K3La2CeSe6 (space group C2/m) was studied in r²SCAN+rVV10, where its volume magnetization μ<sub>0M</sub> equals 0.031 T.